{"compound": "Al2B2AsBi3", "space_group": "C2", "method": "SevenNet-0 (machine-learned potential)", "lowest optical phonon frequency at Γ (imaginary shown as negative) [cm^-1]": 41.07}
{"compound": "tetragonal NbNi6Al", "space_group": "#123", "method": "r2SCAN", "N_4d(EF) of Nb in states/(eV·Nb atom)": 0.14, "N_3d(EF) of Ni in states/(eV·Ni atom)": 0.12, "N_3p(EF) of Al in states/(eV·Al atom)": 0.22}
{"compound": "tetragonal Ca2Pd3PtAl4", "space_group": "#115", "method": "r2SCAN", "palladium 4d occupation number per atom": 9.4, "Pd 4d-band center vs. EF (occupied states) [eV]": -3.82, "platinum 5d occupation number per atom": 9.2, "Pt 5d-band center vs. EF (occupied states) [eV]": -3.91, "aluminum 3p occupation number per atom": 2.3, "Al 3p-band center vs. EF (occupied states) [eV]": -3.06}
{"compound": "NaCa2PbCl8", "space_group": "P2/m", "method": "r2SCAN+rVV10", "distance to the convex hull [meV/atom]": 68, "cohesive energy [eV/atom]": 3.67, "theoretical density [g/cm^3]": 3.00, "formation enthalpy with spin-orbit coupling [eV/atom]": -2.054}
{"compound": "monoclinic Sr3PoO6", "space_group": "#14", "method": "r2SCAN with spin–orbit coupling", "spin splitting of the valence band [meV]": 0.00, "valence-band spin-splitting constant [eV Å]": 0.00, "energy separation of the spin-split conduction bands [meV]": 0.00, "coefficient α of the linear-in-k spin splitting in the conduction band [eV Å]": 0.00}
{"compound": "tetragonal Sr2MgWO6", "system": "temperature: 300", "method": "PBEsol", "largest principal value of the PBEsol BTE lattice thermal conductivity tensor at 300 K [W/m-K]": 2.22, "average κL at 300 K without isotope scattering (PBEsol, phonon BTE) [W/m-K]": 2.03, "four-phonon scattering fraction for heat-carrying phonons at 300 K (BTE, PBEsol) [%]": 20.7, "phonon mean free path at 50% cumulative lattice thermal conductivity at 300 K (BTE, PBEsol) [nm]": 1.8, "phonon thermal conductivity in the a direction at 300 K from the BTE with PBEsol force constants [W/m-K]": 1.91, "lattice thermal conductivity along the b axis at 300 K from the Boltzmann transport equation with PBEsol [W/m-K]": 1.91}
{"compound": "Cr4CH3", "space_group": "R-3m", "method": "r2SCAN", "net spin moment [μB/atom]": 0.00}
{"compound": "orthorhombic KNa2NpO4", "space_group": "#69", "method": "r2SCAN+U", "electric field gradient Vzz at K [×10²¹ V/m²]": -3.42, "EFG asymmetry parameter η at the K site": 0.80, "K NQCC (absolute value) [MHz]": 4.98, "highest pure quadrupole resonance frequency of potassium [MHz]": 2.75}